First-principles data

MoSe6ICl6 in P-1 by r2SCAN+U+rVV10 → magnetisation μ0M 0.030 T
γ-Ti3O5 by r2SCAN+U → magnetisation μ0M 0.27 T
Cs3GdP2S8 in P2_1 by r2SCAN+rVV10 → magnetisation μ0M 0.21 T
HfZrFeCo in F-43m by r²SCAN → magnetisation μ0M 0.23 T, Fermi-level spin polarization 41 %